First-principles data

[r²SCAN with HSE06 band edges] NbLi3O4 (space group P2/c), fluorine-on-oxygen substitution, Wyckoff position 4g (0.26, 0.14, 0.02), chemical potential limit giving the lowest defect formation energy: formation energy (charge +1, Fermi level at VBM) = -3.05 eV, formation energy (charge 0, Fermi level at VBM) = 1.03 eV, formation energy (charge -1, Fermi level at VBM) = 5.43 eV
[r²SCAN with HSE06 band edges] cubic Mg2Si, interstitial magnesium, under the most favorable growth conditions for the defect (remark: further charges may be stable): formation energy (charge +2, Fermi level at VBM) = 0.31 eV, formation energy (charge +1, Fermi level at VBM) = 0.84 eV, formation energy (charge 0, Fermi level at VBM) = 1.39 eV